Calculated properties

[r²SCAN+rVV10] P4O9 (space group R-3c): enthalpy of formation = -2.05 eV per atom
[r²SCAN+rVV10] trigonal Ca₅Se₄I₂ (space group P-3m1): enthalpy of formation = -2.16 eV per atom
[DFT-PBE] hexagonal BaYSi₄ (space group P6/mmm): enthalpy of formation = -0.44 eV per atom
[r²SCAN+rVV10] monoclinic CsInS₂ (space group C2/c): enthalpy of formation = -1.21 eV per atom
[DFT-r2SCAN] monoclinic Co₂₁Ir₂Pt₆ (space group C2/m): enthalpy of formation = -0.04 eV per atom
[r²SCAN+D4] Hg3Sb2F12 (space group P-1): enthalpy of formation = -2.09 eV per atom
[DFT-r2SCAN] orthorhombic HfPd₅ (space group Cmmm): enthalpy of formation = -0.64 eV per atom
[r²SCAN+rVV10] CsCl-type thorium monotelluride: enthalpy of formation = -1.28 eV per atom
[AM05] triclinic Cs₈Mg₄Sb₃AsI₄ (space group P1) (remark: doubtful: it includes the strain energy of another functional's geometry): enthalpy of formation = -0.97 eV per atom
[DFT-r2SCAN] orthorhombic KLaSn₂O₆ (space group Pmn2₁): enthalpy of formation = -2.35 eV per atom
[DFT-PBEsol] Dy2Hg2Sn (space group P4/mbm): enthalpy of formation = -0.57 eV per atom
[r²SCAN+rVV10] CuCl (space group P42/ncm), no spin: enthalpy of formation = -0.56 eV per atom [expt.: CuCl (F-43m): formation enthalpy -137.2 kJ/mol]
[DFT-PBE] cubic WSi (space group Pm-3m): enthalpy of formation = 0.13 eV per atom
[r²SCAN+rVV10] CsCdIBr2 (space group P4/mmm): enthalpy of formation = -1.35 eV per atom
[DFT-r2SCAN] orthorhombic Ba₃SiO₃ (space group Cmcm): enthalpy of formation = -2.52 eV per atom
[r²SCAN+rVV10] tetragonal indium(I) chloride (space group P4/nmm): enthalpy of formation = -0.98 eV per atom [expt.: InCl (II): formation enthalpy -44.5 kcal/mol (298 K)]